Calculated properties

| crystal | space group | case | method | remark | result |
|---|---|---|---|---|---|
| Cu3Ni | P63/mmc, #194 | in the Cu3Al lattice | DFT (LDA) | - | DOS near EF (about ±0.2 eV) 0.522 states/eV per atom |
| LuCo4Au | F-43m, #216 | - | mBEEF | doubtful | DOS near EF (about ±0.2 eV) 1.091 states/eV per atom |
| rock-salt CdSe | - | biaxial ε∥ = +2.4%, (110) plane | AM05 | - | DOS near EF (about ±0.2 eV) 0.260 states/eV per atom; average vF 4.157 10⁵ m/s; energy difference ΔE with respect to the unstrained lattice 7.402 meV per atom; mean in-plane normal stress in the tension-positive convention 2.365 GPa |
| Fe4PtPdNi2 | Cmmm, #65 | P = 10 GPa | r2SCAN+rVV10 | - | DOS near EF (about ±0.2 eV) 0.573 states/eV per atom; spin polarization near the Fermi level -51.59 %; maximum local spin moment 3.031 Bohr magnetons; orbital part of the moment on the most strongly magnetic element 0.049 Bohr magnetons |
| ZnInPO | Pmc21, #26 | -1.5% [100] uniaxial strain | DFT-PBEsol | - | DOS near EF (about ±0.2 eV) 0.091 states/eV per atom; energy difference ΔE with respect to the unstrained lattice 1.175 meV per atom; longitudinal stress in uniaxial tension (+) or compression (−) -1.374 GPa |
| W2TiC3 | Cm, #8 | - | optB86b-vdW | - | DOS near EF (about ±0.2 eV) 0.569 states/eV per atom |
| TaW2Mo2(0001) surface | R-3m, #166 | d_slab = 13.7 Å | vdW-DF-cx | - | DOS near EF (about ±0.2 eV) 0.766 states/eV per atom |
| TiNi2 | Fd-3m | +1.6% uniaxial strain along [001], other dimensions held | DFT (LDA) | - | DOS near EF (about ±0.2 eV) 1.346 states/eV per atom; energy difference ΔE with respect to the unstrained lattice 3.095 meV per atom; longitudinal stress in uniaxial tension (+) or compression (−) 5.053 GPa |
| WPd2 | Immm | - | optB88-vdW | - | DOS near EF (about ±0.2 eV) 0.611 states/eV per atom; average vF 4.795 10⁵ m/s; direction-averaged Drude plasma frequency 5.348 eV; ρ × λ (directional average) 9.748 10⁻¹⁶ Ω m² |
| K4Au4SnGe | C2, #5 | in the K4Au4SnPb lattice | MS-PBEl | - | DOS near EF (about ±0.2 eV) 0.273 states/eV per atom |
| Mg2Cu | P-3m1, #164 | - | DFT-HSE06 | - | DOS near EF (about ±0.2 eV) 0.294 states/eV per atom |
| Ir2Pt | - | film, in (010) orientation,, thickness ≈ 12 Å, Cu substituted for the outermost Ir | HSEsol | - | DOS near EF (about ±0.2 eV) 0.822 states/eV per atom |